Calculations on Mg3P2 [#137] (T/K = 600) with DFT (r2SCAN) yield a phonon frequency below which 50% of the heat is carried for a grain size of 100 nm of 69 1/cm and a phonon frequency below which 90% of the heat is carried for a grain size of 100 nm of 181 1/cm.